Simulation summary

| crystal | symmetry | case | method | remark | result |
|---|---|---|---|---|---|
| ordered LaPtI0.5Br0.5 | C2/m | - | HSE06+D3(BJ) | doubtful: it includes the strain energy of another functional's geometry | mixing enthalpy with respect to P-3m1 LaPtI and P-3m1 LaPtBr 3.004 meV per atom |
| cubic perovskite BaMoO3 | - | uniaxial strain ∥ [001]: -1% | HSE12s | - | min. optical phonon freq. at Γ (imag. as negative) 147.9 cm-1 |
| Hg3Pt2Se2Te3 | C2/m | - | PBEsol | - | density of electronic states g(E) within roughly 0.2 eV on either side of the Fermi level 0.478 states/eV per atom |
| S2Sc2Te | Immm | Zr_Sc | r2SCAN+rVV10 with HSE06 band edges | further charges may be stable | ε(+/0) − Ev 1.23 eV; donor ionization energy (+/0) 0.29 eV |
| P21/c MoO2(010) on Pm-3m TiIr3(111) | - | - | r2SCAN+rVV10 | - | separation work 2.81 J/m²; shortest distance across the interface 1.87 Å; ΔΦ (film relative to the substrate) 1.07 eV |
| CrB-type yttrium monosilicide | - | - | r²SCAN | - | electron-phonon coupling parameter λep 0.26; relative contribution of the three lowest phonon branches to λ 34 %; superconducting transition temperature 0.00 K; anisotropic superconducting transition temperature 0.00 K; electronic specific heat coefficient γ including electron-phonon enhancement 2.8 mJ/(K² mol of formula units); density of states at the Fermi level for both spins 0.47 per eV per atom |
| Li7NbO6 | R3 | holes | HSE06 + SOC | - | peak τ-scaled power factor σS²/τ at 300 K 6.7 ×10¹⁰ W/(m K² s); peak τ-scaled power factor σS²/τ at 600 K 17 ×10¹⁰ W/(m K² s); peak τ-scaled power factor σS²/τ at 900 K 21 ×10¹⁰ W/(m K² s) |
| Ga3PtSr | I4mm | - | HSE06 | - | density of electronic states g(E) within roughly 0.2 eV on either side of the Fermi level 0.338 states/eV per atom |
| KMo2S4 | P2 | - | r2SCAN shifted to the HSE06 gap | - | refractive index n (λ → ∞) 3.38; electronic part of the relative permittivity (εel) 11.4; index of refraction at 589 nm 3.07; Δn (long-wavelength limit) 1.563; 589 nm birefringence 0.715; E_onset (direct absorption, α = 1/μm) 1.14 eV |
| S3Se2Sr6Te | C2/m | - | r2SCAN+rVV10 | - | electron effective mass for density of states calculations 0.94 m₀; CB effective density of states at 300 K 2.3e+19 cm^-3; gap to the next-higher conduction band 0.62 eV; effective mass of holes 0.68 m₀; hole DOS mass mdh 0.93 m₀; Nv at 300 K 2.3e+19 cm^-3 |
| Ti4SeS | P-6m2 | - | PBEsol | - | atomic volume 16 Å³ per atom |
| InO3Sc | R-3 | H_i | DD-RSH-CAM | - | ε(+/-) − Ev 5.06 eV; Ec − ε(+/-) 0.86 eV |
| Cu2NbTi2Zn5 | P4/mbm | - | r²SCAN | - | DOS(EF) 0.45 per eV per atom |
| Ga2InN3(110) surface | Cmc21 | InGaN-terminated, with N beneath, from the bulk band edges | r²SCAN | - | E_vac − E_VBM 5.6 eV |
| LaRh6P4 | P-6m2 | - | r²SCAN | - | DOS(EF) 0.45 per eV per atom |
| barium metaniobate (BaNb2O6) | Pbam | Cl_O, 4h position, fractional coordinates 0.2, 0.54, 0.5 | r2SCAN with HSE06 band edges | further charges may be stable | unpaired electron count at charge +1 0.00; unpaired electron count at charge 0 1 |